Compound  Symmetry  Functional  Result
Ba2N  P4/nmm  optPBE-vdW  cell volume (Z = 2) 266.4 Å³
cubic Ba  #229  HSEsol  cell volume 125.6 Å³; number of atoms in the cell 2; volume per atom 62.81 Å³
triclinic ScInTiSiO₇  #1  LDA  cell volume 134.0 Å³; number of atoms in the cell 11
NaYZr2O6  Amm2  PBE  cell volume 285.3 Å³; number of atoms in the cell 20